Computed values

Compound & Symmetry & System & Theory & Remark & Result \\
\hline
Na$_{2}$Sc$_{2}$PaSe$_{6}$ & C2/m & - & r2SCAN+rVV10 & - & electron DOS mass m$_{de}$ 1.4 m₀; conduction-band effective DOS at room temperature 4.3e+19 cm⁻³; energy separation to the next conduction band of the same spin 0.12 eV; energy separation to the opposite-spin conduction band minimum 0.09 eV; valence-band hole effective mass 46 m₀; hole density-of-states effective mass 13 m₀ \\
B$_{13}$C$_{2}$ & R$\bar{3}$m & (10$\bar{1}$1) face, terminated by half a layer of B, with C beneath & r²SCAN & - & work function 5.01 eV \\
Sc$_{4}$Hf$_{3}$O$_{12}$ & P$\bar{1}$ & - & r²SCAN & - & electron self-trapping energy 0.48 eV; separation between the self-trapped electron level and the bottom of the conduction band 1.43 eV; E$_{CBM}$ − E$_{level}$ for an electron self-trapped on scandium 1.43 eV \\
Lu$_{2}$FeO$_{4}$ & I4/mmm & - & r²SCAN & - & total magnetic moment per atom 0.47 Bohr magnetons per atom \\
LaRuGeO & P4/nmm & - & r2SCAN+rVV10 & - & principal EFG component V$_{zz}$ at the O site 0.10 ×10²¹ V/m²; η$_{Q}$(O) 0.00; magnitude of C$_{Q}$(O) 0.062 MHz; highest O NQR frequency 0.019 MHz \\
AcFeIrO$_{6}$ & P312 & - & HSE06 & - & calculated band gap 1.53 eV \\
beta-Ga$_{2}$O$_{3}$ & - & Cl-S pair (Cl$_{O}$–S$_{O}$) & HSE06 & - & transition level ε(3+/+) measured from the VBM 1.34 eV; transition level ε(3+/+) measured down from the CBM 2.85 eV \\
Y$_{3}$Mg$_{3}$Ag$_{2}$ & P$\bar{6}$2m & - & r²SCAN & - & average volume of yttrium atoms by Bader partitioning 19.7 Å³; average volume of magnesium atoms by Bader partitioning 21.5 Å³; average volume of silver atoms by Bader partitioning 40.2 Å³ \\
tetragonal PbWO$_{4}$ & - & - & r2SCAN+D3 & D3 may have made this false & G (polycrystalline average) 27.3 GPa; effective isotropic Young modulus Y 73.4 GPa; orientation-averaged Poisson's ratio 0.341; elastic constant C$_{11}$ 118 GPa; elastic constant C$_{12}$ 73.8 GPa; elastic constant C$_{13}$ 54.4 GPa \\
SrLa$_{2}$O$_{4}$ & Pnma & - & HSE06 & - & calculated band gap 4.78 eV \\
Pa$_{2}$N$_{2}$Po & I4/mmm & - & r²SCAN & - & magnetic moment on the protactinium atom 0.63 Bohr magnetons; magnetic moment on the nitrogen atom -0.04 Bohr magnetons; magnetic moment on the polonium atom -0.04 Bohr magnetons \\
La$_{9}$AlGe$_{3}$S$_{21}$ & R3 & - & HSE06 & - & calculated band-gap energy (incl. SOC) 2.84 eV \\
Ba$_{8}$As$_{5}$S & I$\bar{4}$ & - & r2SCAN+rVV10 & - & Ba 5p orbital occupancy per atom 6.0; centroid of the occupied Ba 5p PDOS (E$_{F}$ = 0) -12.94 eV; As 4s orbital occupancy per atom 1.8; centroid of the occupied As 4s PDOS (E$_{F}$ = 0) -8.70 eV; As 4p orbital occupancy per atom 4.9; centroid of the occupied As 4p PDOS (E$_{F}$ = 0) -0.71 eV \\
Mg11Ir4In9 & Cmmm & - & r²SCAN & - & DOS at the Fermi level 0.32 per eV per atom \\
LiSc2F7 & I-4m2 & - & r²SCAN & - & calculated density 2.67 g cm⁻³; decomposition energy (negative if stable) 38 meV/atom; E$_{coh}$ per atom 5.58 eV/atom \\
chalcopyrite ZnGeAs$_{2}$ & - & As 3d5/2 & HSE06 & - & binding energy relative to the valence band maximum 40.30 eV \\